First-principles data

Q: What does r²SCAN give for Y3Pt2Zn (#123)?
A: The nearest-neighbour bond length d(Y–Pt) is 3.00 angstrom and the nearest-neighbour bond length d(Y–Zn) is 3.08 angstrom.

Q: What does r²SCAN give for Y4Pd3Ga16 (#123)?
A: The nearest-neighbour bond length d(Pd–Ga) is 2.54 angstrom, the smallest gallium–gallium separation d_min is 2.58 angstrom and the nearest-neighbour bond length d(Y–Ga) is 3.00 angstrom.

Task: estimate the r2SCAN+rVV10 result for Y8SbTe4Se3 (#166).
Answer: nearest-neighbour bond length d(Y–Se) 2.86 angstrom, nearest-neighbour bond length d(Y–Sb) 2.96 angstrom and nearest-neighbour bond length d(Y–Te) 3.06 angstrom

Task: estimate the r²SCAN result for La3Cu2Zn (#65).
Answer: nearest-neighbour bond length d(La–Cu) 3.08 angstrom and nearest-neighbour bond length d(La–Zn) 3.19 angstrom